First-principles data

| Crystal | Space group | Method | Real part of the dielectric constant at a wavelength of 633 nm | Imaginary permittivity ε″ at 633 nm |
|---|---|---|---|---|
| tetragonal TiMoPt₂ | P4/mmm, tetragonal | r2SCAN | 0.88 | 38 |
| monoclinic Fr₂Hg₂F₇ | C2/m, monoclinic | r2SCAN | 2.3 | 0.20 |
| tetragonal Ba₂La₄Sb₃N₂ | I4/mmm, tetragonal | r2SCAN+rVV10 | 8.7 | 5.6 |
| hexagonal Hf₆CoGe₂ | P6̄2m, hexagonal | r2SCAN | 0.21 | 21 |
| hexagonal Mo₂Co₃Ga | P6₃/mmc, hexagonal | r2SCAN | 1.1 | 30 |
| Pd6BiSb | P4/mmm | r2SCAN | -8.1 | 35 |
| Fe2RhSi | P4mm | r2SCAN | -2.4 | 22 |
| tetragonal TbRh₂Ge₂ | I4/mmm, tetragonal | r2SCAN | -0.53 | 16 |
| orthorhombic ScHf₂Cu₄Si₄ | Immm, orthorhombic | r2SCAN | 9.3 | 22 |
| monoclinic HfTeS | C2/m, monoclinic | r2SCAN+rVV10 | 11 | 9.3 |
| cubic ordered Ba₀.₅Ca₀.₅B₆ | Fm3̄m, cubic | r2SCAN | 12 | 0.36 |
| tetragonal SrMg₂In₉ | P4/mmm, tetragonal | r2SCAN | -33 | 16 |